When orthorhombic ZrGeSeS3 [#36] is calculated with r2SCAN+rVV10 shifted to the HSE06 gap, the refractive index at long wavelengths is 2.87, the electronic permittivity is 8.24, the refractive index at 589 nm is 3.39, the birefringence at long wavelengths is 0.319, the birefringence at 589 nm is 0.875 and the onset of direct absorption at 1 per μm is 1.56 eV.
Experiment gives Zn3(PO4)2·4H2O (P-1) a refractive index of 1.625 (parahopeite, single crystal, at 589 nm). Experiment gives Zn3(PO4)2(H2O)4 (hopeite, Pnma) a size of the birefringence of 0.0115 (single crystal, at 589 nm, gamma minus alpha). When triclinic Zn3(PO4)2·4H2O [#2] is calculated with r2SCAN shifted to the HSE06 gap, the refractive index at long wavelengths is 1.61, the electronic permittivity is 2.58, the refractive index at 589 nm is 1.62, the birefringence at long wavelengths is 0.037, the birefringence at 589 nm is 0.037 and the Abbe number is 75.
When rhombohedral Tl2HgPuCl6 [#146] is calculated with r2SCAN+rVV10 shifted to the HSE06 gap, the refractive index at long wavelengths is 1.94, the electronic permittivity is 3.78, the refractive index at 589 nm is 2.05, the birefringence at long wavelengths is 0.110, the birefringence at 589 nm is 0.171 and the onset of direct absorption at 1 per μm is 1.73 eV.
When monoclinic C6H8BrNO [#14] is calculated with r2SCAN+rVV10 shifted to the HSE06 gap, the refractive index at long wavelengths is 1.74, the electronic permittivity is 3.02, the refractive index at 589 nm is 1.78, the birefringence at long wavelengths is 0.208, the birefringence at 589 nm is 0.230 and the Abbe number is 26.
When monoclinic Na3LaBi2S6 [#12] is calculated with r2SCAN shifted to the HSE06 gap, the refractive index at long wavelengths is 2.62, the electronic permittivity is 6.87, the refractive index at 589 nm is 2.85, the birefringence at long wavelengths is 0.183, the birefringence at 589 nm is 0.246 and the Abbe number is 9.0.
When rhombohedral Cs2SrP2O6 [#166] is calculated with r2SCAN shifted to the HSE06 gap, the refractive index at long wavelengths is 1.70, the electronic permittivity is 2.88, the refractive index at 589 nm is 1.72, the birefringence at long wavelengths is 0.011, the birefringence at 589 nm is 0.010 and the Abbe number is 57.
We ran r2SCAN+U+rVV10 shifted to the HSE06 gap on monoclinic SrMnCl6 [#15] and found that its refractive index at long wavelengths is 2.15, its electronic permittivity is 4.63, its refractive index at 589 nm is 2.70, its birefringence at long wavelengths is 0.086, its birefringence at 589 nm is 0.588 and its onset of direct absorption at 1 per μm is 1.98 eV.
When rhombohedral KAg2YF6 [#146] is calculated with r2SCAN shifted to the HSE06 gap, the refractive index at long wavelengths is 1.52, the electronic permittivity is 2.30, the refractive index at 589 nm is 1.53, the birefringence at long wavelengths is 0.003, the birefringence at 589 nm is 0.003 and the Abbe number is 61.
We ran r2SCAN+U shifted to the HSE06 gap on Y3Fe4GaO12 [I-42d] and found that its refractive index at long wavelengths is 2.05, its electronic permittivity is 4.20, its refractive index at 589 nm is 2.11, its birefringence at long wavelengths is 0.004, its birefringence at 589 nm is 0.004 and its Abbe number is 23.
We ran r2SCAN+rVV10 shifted to the HSE06 gap on monoclinic C2H9Cl2N5 [#14] and found that its refractive index at long wavelengths is 1.71, its electronic permittivity is 2.92, its refractive index at 589 nm is 1.74, its birefringence at long wavelengths is 0.181, its birefringence at 589 nm is 0.195 and its Abbe number is 38.
When Na4Mg3H10 [I4/mmm] is calculated with r2SCAN shifted to the HSE06 gap, the refractive index at long wavelengths is 1.75, the electronic permittivity is 3.06, the refractive index at 589 nm is 1.80, the birefringence at long wavelengths is 0.007, the birefringence at 589 nm is 0.007 and the Abbe number is 23.
We ran r2SCAN+rVV10 shifted to the HSE06 gap on triclinic C19H15N3O3 [#2] and found that its refractive index at long wavelengths is 1.83, its electronic permittivity is 3.34, its refractive index at 589 nm is 1.90, its birefringence at long wavelengths is 0.295, its birefringence at 589 nm is 0.347 and its Abbe number is 14.
When trigonal CaAgCuF6 [#163] is calculated with r2SCAN shifted to the HSE06 gap, the refractive index at long wavelengths is 2.36, the electronic permittivity is 5.56, the refractive index at 589 nm is 0.47, the birefringence at long wavelengths is 0.070, the birefringence at 589 nm is 0.317 and the onset of direct absorption at 1 per μm is 1.37 eV.
In the lab, Rb2BeF4 (Pnma) shows a refractive index of 1.383. We ran r2SCAN shifted to the HSE06 gap on orthorhombic Rb2BeF4 [#62] and found that its refractive index at long wavelengths is 1.42, its electronic permittivity is 2.00, its refractive index at 589 nm is 1.42, its birefringence at long wavelengths is 0.002, its birefringence at 589 nm is 0.002 and its Abbe number is 120.
We ran r2SCAN+U shifted to the HSE06 gap on fresnoite-type Na2VO(P2O7) and found that its refractive index at long wavelengths is 1.62, its electronic permittivity is 2.62, its refractive index at 589 nm is 1.64, its birefringence at long wavelengths is 0.106, its birefringence at 589 nm is 0.112 and its Abbe number is 56.
Experiment gives Y2Si2O7 (phase not stated) a refractive index of 1.738 (at 589 nm, middle principal value). We ran r2SCAN shifted to the HSE06 gap on β-Y2Si2O7 and found that its refractive index at long wavelengths is 1.71, its electronic permittivity is 2.91, its refractive index at 589 nm is 1.72, its birefringence at long wavelengths is 0.051, its birefringence at 589 nm is 0.053 and its Abbe number is 64.
We ran r2SCAN shifted to the HSE06 gap on tetragonal BaMg2Sn2O7 [#139] and found that its refractive index at long wavelengths is 1.89, its electronic permittivity is 3.58, its refractive index at 589 nm is 1.93, its birefringence at long wavelengths is 0.000, its birefringence at 589 nm is 0.002 and its Abbe number is 34.
We ran r2SCAN shifted to the HSE06 gap + spin-orbit coupling on monoclinic Tl3Y2BiSe6 [#12] and found that its refractive index at long wavelengths is 3.18, its electronic permittivity is 10.1, its refractive index at 589 nm is 4.04, its birefringence at long wavelengths is 0.120, its birefringence at 589 nm is 0.031 and its onset of direct absorption at 1 per μm is 1.62 eV.
When monoclinic Tl2Cd2UO6 [#12] is calculated with r2SCAN shifted to the HSE06 gap, the refractive index at long wavelengths is 2.20, the electronic permittivity is 4.84, the refractive index at 589 nm is 2.29, the birefringence at long wavelengths is 0.056, the birefringence at 589 nm is 0.067 and the Abbe number is 17.
When Ag2TaNbO6 [P4/mmm] is calculated with r2SCAN shifted to the HSE06 gap, the refractive index at long wavelengths is 2.34, the electronic permittivity is 5.50, the refractive index at 589 nm is 2.46, the birefringence at long wavelengths is 0.001, the birefringence at 589 nm is 0.003 and the Abbe number is 15.
We ran r2SCAN shifted to the HSE06 gap on monoclinic Ca7Cu17O24 [#6] and found that its refractive index at long wavelengths is 2.41, its electronic permittivity is 5.79, its refractive index at 589 nm is 2.64, its birefringence at long wavelengths is 1.047, its birefringence at 589 nm is 1.437 and its onset of direct absorption at 1 per μm is 3.12 eV.
We ran r2SCAN shifted to the HSE06 gap on RbLi2Mg2F7 [I4/mmm] and found that its refractive index at long wavelengths is 1.41, its electronic permittivity is 1.99, its refractive index at 589 nm is 1.42, its birefringence at long wavelengths is 0.002, its birefringence at 589 nm is 0.002 and its Abbe number is 130.
We ran r2SCAN+rVV10 shifted to the HSE06 gap on (C4H6O2N2)(C2H2O4)·2H2O [P-1] and found that its refractive index at long wavelengths is 1.59, its electronic permittivity is 2.52, its refractive index at 589 nm is 1.60, its birefringence at long wavelengths is 0.301, its birefringence at 589 nm is 0.318 and its Abbe number is 51.
When Ca2Al2Hf2O9 [Pbcn] is calculated with r2SCAN shifted to the HSE06 gap, the refractive index at long wavelengths is 1.82, the electronic permittivity is 3.31, the refractive index at 589 nm is 1.84, the birefringence at long wavelengths is 0.039, the birefringence at 589 nm is 0.041 and the Abbe number is 53.